{"formula": "Ca3Fe2Sn7", "sg": "Cmmm", "xc": "r2SCAN", "energy above the convex hull [meV per atom]": 149, "cohesive energy E_c [eV atom⁻¹]": 3.46, "DOS at E_F [per eV per atom]": 0.53, "γ_bare [mJ/(mol K²)]": 15.0, "volumetric mass density [g/cm³]": 5.86, "heat of formation with spin-orbit effects included [eV atom⁻¹]": -0.263}
{"formula": "half-Heusler HfCoBi", "sg": "F-43m", "xc": "r2SCAN", "frequency of the lowest Γ-point optical mode (negative values denote imaginary frequencies) [cm⁻¹]": 149.9, "mean linear expansion coefficient α at 300 K [ppm/°C]": 8.286, "Grüneisen γ(300 K)": 1.673, "C_p(300 K) [J/(mol K)]": 72.06, "S(298.15 K) [J/(mol K)]": 106.50}
{"formula": "Sc2Pt5Si3", "sg": "Cmc21", "xc": "r2SCAN", "energy above the convex hull [meV per atom]": 76, "cohesive energy E_c [eV atom⁻¹]": 6.09, "DOS at E_F [per eV per atom]": 0.38, "γ_bare [mJ/(mol K²)]": 8.9, "volumetric mass density [g/cm³]": 12.08, "heat of formation with spin-orbit effects included [eV atom⁻¹]": -1.029}
{"formula": "NbMo2Ni", "sg": "R-3m", "xc": "PBEsol+DMFT", "coefficient of the T-linear term in the electronic heat capacity [mJ/(mol K²)]": 10.988}
{"formula": "Cu3Se2Cl2", "sg": "I213", "xc": "PBEsol+DMFT", "coefficient of the T-linear term in the electronic heat capacity [mJ/(mol K²)]": 13.867}
{"formula": "Ti4NbCo", "sg": "P4/mmm", "case": "+2.25% shear strain between [001] and [100]", "xc": "PBEsol+DMFT", "coefficient of the T-linear term in the electronic heat capacity [mJ/(mol K²)]": 20.634}
{"formula": "scandium monoselenide (ScSe)", "sg": "P-6m2", "xc": "r2SCAN", "energy above the convex hull [meV per atom]": 62, "cohesive energy E_c [eV atom⁻¹]": 5.05, "DOS at E_F [per eV per atom]": 0.28, "γ_bare [mJ/(mol K²)]": 1.32, "volumetric mass density [g/cm³]": 4.96}
{"formula": "Tl-2212 (Ba2CaCu2Tl2O8)", "case": "at 16 GPa", "xc": "PBEsol+DMFT", "coefficient of the T-linear term in the electronic heat capacity [mJ/(mol K²)]": 4.20}
{"formula": "RuGaO3", "sg": "R-3", "xc": "PBEsol+DMFT", "coefficient of the T-linear term in the electronic heat capacity [mJ/(mol K²)]": 25.355}
{"formula": "Y3Au2Ga9", "sg": "Immm", "xc": "r2SCAN", "energy above the convex hull [meV per atom]": 19, "cohesive energy E_c [eV atom⁻¹]": 3.78, "DOS at E_F [per eV per atom]": 0.28, "γ_bare [mJ/(mol K²)]": 9.2, "volumetric mass density [g/cm³]": 8.12, "heat of formation with spin-orbit effects included [eV atom⁻¹]": -0.597}
{"formula": "Ni12Al3As", "sg": "P4/mmm", "xc": "r2SCAN", "energy above the convex hull [meV per atom]": 13, "cohesive energy E_c [eV atom⁻¹]": 4.70, "DOS at E_F [per eV per atom]": 0.50, "γ_bare [mJ/(mol K²)]": 19.0, "volumetric mass density [g/cm³]": 8.11}
{"formula": "RbAuBr5", "sg": "C2/c", "xc": "r2SCAN+rVV10", "energy above the convex hull [meV per atom]": 88, "cohesive energy E_c [eV atom⁻¹]": 2.37, "DOS at E_F [per eV per atom]": 0.17, "γ_bare [mJ/(mol K²)]": 2.73, "volumetric mass density [g/cm³]": 4.98, "heat of formation with spin-orbit effects included [eV atom⁻¹]": -0.653}
{"formula": "Mg2ZnAs2", "sg": "P3m1", "xc": "r2SCAN", "C_v(50 K) [J/(mol K)]": 36.5, "C_v(100 K) [J/(mol K)]": 79.0, "C_v(200 K) [J/(mol K)]": 108.5, "C_v(298 K) [J/(mol K)]": 117.0, "C_v(600 K) [J/(mol K)]": 122.5, "C_v(1000 K) [J/(mol K)]": 124.0}
{"formula": "Ba2IrO3", "sg": "Immm", "xc": "r2SCAN, harmonic", "ω_upper/ω_lower of the lowest phonon gap (r2SCAN, 1 if none)": 1.02, "DFT-r2SCAN zero point energy [meV per atom]": 45.4, "vibrational contribution to the entropy at 298 K using the r²SCAN functional [J/(mol K)]": 172.2}
{"formula": "BaSb3", "sg": "C2/m", "xc": "r2SCAN+rVV10", "vib. entropy (50 K) [J/(mol K)]": 38.4, "vib. entropy (100 K) [J/(mol K)]": 88.0, "vib. entropy (200 K) [J/(mol K)]": 150.4, "vib. entropy (298 K) [J/(mol K)]": 189.2, "vib. entropy (600 K) [J/(mol K)]": 258.0, "vib. entropy (1000 K) [J/(mol K)]": 308.8}
{"formula": "Mg14CoFeO16", "sg": "P4/mmm", "xc": "r2SCAN+U", "vib. entropy (50 K) [J/(mol K)]": 6, "vib. entropy (100 K) [J/(mol K)]": 51, "vib. entropy (200 K) [J/(mol K)]": 253, "vib. entropy (298 K) [J/(mol K)]": 461, "vib. entropy (600 K) [J/(mol K)]": 938, "vib. entropy (1000 K) [J/(mol K)]": 1325}
{"formula": "antifluorite diberyllium boride (Be2B)", "xc": "r2SCAN", "energy above the convex hull [meV per atom]": 106, "cohesive energy E_c [eV atom⁻¹]": 4.54, "DOS at E_F [per eV per atom]": 0.24, "γ_bare [mJ/(mol K²)]": 1.68, "volumetric mass density [g/cm³]": 2.01, "experiment": "density 1.89 g/cm³ (theoretical density)"}
{"formula": "Ag4Se", "sg": "I4/m", "xc": "r2SCAN", "energy above the convex hull [meV per atom]": 77, "cohesive energy E_c [eV atom⁻¹]": 2.80, "DOS at E_F [per eV per atom]": 0.13, "γ_bare [mJ/(mol K²)]": 1.55, "volumetric mass density [g/cm³]": 9.25}
{"formula": "Y3Cu2Ag4", "sg": "C2/m", "xc": "r2SCAN", "energy above the convex hull [meV per atom]": 65, "cohesive energy E_c [eV atom⁻¹]": 3.74, "DOS at E_F [per eV per atom]": 0.67, "γ_bare [mJ/(mol K²)]": 14.22, "volumetric mass density [g/cm³]": 7.36}
{"formula": "PtNi2(010)", "sg": "C2/m", "case": "3.7 Å thick", "xc": "PBEsol+DMFT", "coefficient of the T-linear term in the electronic heat capacity [mJ/(mol K²)]": 81.72}
{"formula": "CoPdCu4Zn6", "sg": "I4/mmm", "xc": "PBEsol+DMFT", "coefficient of the T-linear term in the electronic heat capacity [mJ/(mol K²)]": 10.99}
{"formula": "CaRu2GeAs", "sg": "I4mm", "xc": "PBEsol+DMFT", "coefficient of the T-linear term in the electronic heat capacity [mJ/(mol K²)]": 7.460}
{"formula": "Sc3CoCu2", "sg": "P4/mmm", "xc": "PBEsol+DMFT", "coefficient of the T-linear term in the electronic heat capacity [mJ/(mol K²)]": 15.174}
{"formula": "GeTeS glass (atomic ratio Ge:Te:S = 34:30:36)", "xc": "r2SCAN+rVV10", "remark": "a learned potential made the glass", "vibrational entropy at 300 K [k_B per atom]": 4.55, "vibrational zero-point energy [meV per atom]": 32.1}
{"formula": "K2UW3O12", "sg": "R-3m", "xc": "r2SCAN+U", "energy above the convex hull [meV per atom]": 58, "DOS at E_F [per eV per atom]": 0.13, "γ_bare [mJ/(mol K²)]": 5.4, "volumetric mass density [g/cm³]": 6.02, "density of states at the Fermi energy including spin-orbit interaction [per eV per atom]": 0.14}
{"formula": "Pt2RhSn", "sg": "P4/mmm", "xc": "r2SCAN", "energy above the convex hull [meV per atom]": 0.0, "cohesive energy E_c [eV atom⁻¹]": 5.40, "DOS at E_F [per eV per atom]": 0.65, "γ_bare [mJ/(mol K²)]": 6.12, "volumetric mass density [g/cm³]": 16.03, "heat of formation with spin-orbit effects included [eV atom⁻¹]": -0.362}
{"formula": "NiTi", "sg": "P21/m", "xc": "PBEsol+DMFT", "coefficient of the T-linear term in the electronic heat capacity [mJ/(mol K²)]": 3.680}
{"formula": "FeNbB glass (atomic ratio Fe:Nb:B = 62:12:26)", "xc": "r2SCAN", "remark": "a learned potential made the glass", "vibrational entropy at 300 K [k_B per atom]": 2.84, "vibrational zero-point energy [meV per atom]": 52.8}
{"formula": "La2Pd4P3", "sg": "I-4m2", "xc": "PBEsol+DMFT", "remark": "doubtful: differences from other cells or methods may come from unequal k-meshes, smearings or other settings", "coefficient of the T-linear term in the electronic heat capacity [mJ/(mol K²)]": 4.212}
{"formula": "CrCo4Ga3", "sg": "P4/mmm", "xc": "r2SCAN", "energy above the convex hull [meV per atom]": 37, "cohesive energy E_c [eV atom⁻¹]": 3.97, "DOS at E_F [per eV per atom]": 0.43, "γ_bare [mJ/(mol K²)]": 8.16, "volumetric mass density [g/cm³]": 8.89}
{"formula": "La5Pd2Bi", "sg": "I4/mcm", "xc": "r2SCAN", "energy above the convex hull [meV per atom]": 42, "cohesive energy E_c [eV atom⁻¹]": 4.50, "DOS at E_F [per eV per atom]": 0.92, "γ_bare [mJ/(mol K²)]": 17.28, "volumetric mass density [g/cm³]": 7.60, "heat of formation with spin-orbit effects included [eV atom⁻¹]": -0.724}
{"formula": "Sc3Pd2Zn", "sg": "P4/mmm", "xc": "PBEsol+DMFT", "coefficient of the T-linear term in the electronic heat capacity [mJ/(mol K²)]": 9.336}